Simulation summary

DFT (PBEsol) run on PbBeF6 in R-3 finished: density = 5.91 g/cm³